When Ba4Bi3SbO10 in P1 is calculated with r²SCAN, the mean distance from Sb to its 4 nearest neighbours is 2.156 Å.